Simulation summary

1. Ag2Au2InLa (Imm2): DFT-r2SCAN average distance from Au to its 6 nearest neighbors 2.830 angstrom